DFT results

Ti₄Ru₅Ga (No. 123) by r2SCAN → intraband plasma frequency 4.09 eV, rms band velocity at the Fermi level 6.66 ×10⁵ m/s, product of electrical resistivity ρ and carrier mean free path λ 20.8 ×10⁻¹⁶ Ω m², lowest Drude plasma frequency 2.92 eV, ħω_p (max) 4.57 eV, best-axis ρλ 17.3 ×10⁻¹⁶ Ω m²
AlPbO3 (P-31m) by PET-OMat-S (machine-learned potential) → average volume per atom 15.6 Å^3/atom
ZrNCl/HfSeS van der Waals heterostructure by r2SCAN+rVV10 with HSE06 band edges (remark: this method failed a lab check: barrier for holes) → valence band lineup (HfSeS measured from ZrNCl) 1.247 eV
AgPN₂ (No. 122) by r2SCAN → peak electromechanical coupling k² of the shear thickness mode 0.5 %, highest transverse thin-film piezoelectric coefficient e31,f 0.24 C/m2, maximum energy harvesting figure of merit 0.58 GPa
C₆H₁₀Cl₄N₄Pt (No. 2) by LDA → calculated Eg (direct) 2.295 eV
LiInMo₃O₈ (No. 156), Nb substitutional on Mo by r2SCAN with HSE06 band edges → E(1+/0) - E_VBM 0.91 eV, E_CBM - E(1+/0) 1.78 eV, E(0/1-) - E_VBM 1.58 eV, E_CBM - E(0/1-) 1.11 eV
GeSi₅ (No. 44) by r2SCAN → lowest ω_opt(Γ) (< 0 if imaginary) 125.2 cm⁻¹, mean κ_lat (T = 300 K) 64.33 W/(m K), mean phonon thermal conductivity κph at room temperature, excluding phonon-isotope scattering 71.32 W/(m K)
Ti₅Ta₂Co₂Zn (No. 127) by r2SCAN → density of states at the Fermi level 0.70 per eV per atom
SnO₂(110)/SrY₂O₄(001) by r2SCAN+rVV10 with HSE06 band edges → valence band lineup (SnO₂ measured from SrY₂O₄) -1.05 eV, conduction band lineup (SnO₂ measured from SrY₂O₄) -3.49 eV
K2Mg(CO3)2·4H2O (P21/c) by r2SCAN+rVV10 → C46 -0.2 GPa
Y₂MgAg₆ (No. 139) by r2SCAN, from the Fermi surface → mean plasma frequency 4.75 eV
Cu2O (Pn-3m), Mg on Cu's site next to a vacancy of Cu by HSE06 → association energy for (Mg_{Cu}–v_{Cu})× from Mg_{Cu}• + v_{Cu}′ (energy cost of separating the pair) 2.27 eV